Simulation summary

Formula & Symmetry & Theory & Remark & Result \\
\hline
Be2HCl3 & C2 & r²SCAN+rVV10 & - & unit cell volume (12 atoms) 220.0 Å³ \\
NbSiAs & P4/nmm & PBE & - & conventional cell volume (Z = 2) 97.98 Å³ \\
VS (vanadium(II) sulfide) & Cmcm & r²SCAN & doubtful: a missing or small moment may come from starting with too little spin, or none & volume of the conventional unit cell 105.9 Å³; number of atoms in the cell 8 \\
W3MoSe4Te4 & Pm & r²SCAN+rVV10 & - & unit cell volume 293.5 Å³; number of atoms in the cell 12 \\
La4N2O3 & C2/m & r²SCAN & - & unit-cell volume (Z = 2) 348.3 Å³ \\
Ti2NbBi & P4/mmm & HSE06 & - & cell volume 74.60 Å³; number of formula units Z 1 \\
AlB2-type tantalum diboride & - & PBE & - & unit-cell volume 27.70 Å³; number of atoms in the cell 3 \\
Mg4LaZn & P4/mmm & PBEsol & - & unit cell volume (6 atoms) 137.2 Å³; volume per atom 22.87 Å³ \\
YAuSb & F-43m & r²SCAN+rVV10 & - & unit cell volume 306.2 Å³; number of atoms in the cell 12; volume per atom 25.52 Å³ \\
defect chalcopyrite HgAl2Te4 & - & PBEsol & - & unit cell volume 443.5 Å³; number of formula units Z 2 \\
LaB3C3 & R3m & r²SCAN & - & unit cell volume (hexagonal axes) 210.9 Å³; number of formula units Z 3 \\
SnSi3O8 & Fmm2 & PBE & - & cell volume (48 atoms) 985.3 Å³ \\
Ag & Fm-3m & r²SCAN & - & unit cell volume (4 atoms) 69.26 Å³ \\
Cd5STe4 & C2/m & r²SCAN & - & volume of the conventional unit cell 537.3 Å³; number of formula units Z 2 \\
cubic spinel cadmium dichromium tetraoxide & - & r²SCAN+U & - & volume of the conventional unit cell 641.8 Å³; number of atoms in the cell 56 \\
calcite-type cadmium(II) carbonate & - & PBEsol & - & volume of the unit cell (hexagonal axes) 344.4 Å³; number of atoms in the cell 30 \\
GdY2N3 & P-3m1 & r²SCAN & - & unit cell volume 89.46 Å³; number of formula units Z 1 \\
Zr2Ge2PCl & P4mm & PBE & - & volume of the conventional unit cell (Z = 1) 110.3 Å³; volume per atom 18.38 Å³ \\
RuNiGe2 & P4/mmm & PBEsol & - & unit cell volume (4 atoms) 52.08 Å³ \\
MoIr2Cu & P4/mmm & PBEsol & - & unit cell volume (Z = 1) 54.86 Å³ \\
Ba4Sn3GeO12 & P1 & HSE06 & - & unit-cell volume 368.5 Å³; number of formula units Z 1; volume per atom 18.43 Å³ \\
AgSn5 & Cmmm & PBEsol & - & unit cell volume 296.9 Å³; number of formula units Z 2 \\
Sr3Ni7N4 & Immm & r²SCAN & - & unit cell volume (Z = 2) 441.0 Å³ \\
ScAuNiGa & P63mc & r²SCAN & - & conventional cell volume (Z = 2) 130.1 Å³ \\
FePt3 & P4/mmm & PET-OMat-S (machine-learned potential) & - & unit cell volume 59.61 Å³; number of atoms in the cell 4 \\
Tl3VSe4 & I-43m & r²SCAN & - & conventional cell volume (Z = 2) 479.0 Å³ \\
Ca7HgHf12O32 & Cm & r²SCAN & - & unit cell volume (104 atoms) 1466 Å³; volume per atom 14.10 Å³ \\
Ti3InB4 & R-3m & r²SCAN & - & volume of the conventional unit cell (hexagonal axes) 269.5 Å³; number of atoms in the cell 24 \\
LaIr3Cu2 & P6/mmm & SG4 & - & unit-cell volume (Z = 1) 98.22 Å³ \\
Ra2P2S6 & P-3m1 & r²SCAN+rVV10 & - & unit-cell volume 249.9 Å³; number of formula units Z 1 \\
MgZnO2 & P3m1 & r²SCAN & - & volume of the conventional unit cell (4 atoms) 47.23 Å³; volume per atom 11.81 Å³ \\
Pb2SrCaS4 & P2/m & PBEsol & - & unit cell volume 202.6 Å³; number of formula units Z 1; volume per atom 25.33 Å³ \\